Computed values

Sc2Ni4PbSn [P4/mmm] | DFT (r2SCAN) | unit-cell volume (8 atoms) 122.6 Å³
ZnTlAlSe3Te [P1] | hybrid DFT (HSE06) | unit-cell volume 196.2 Å³ | number of atoms in the cell 7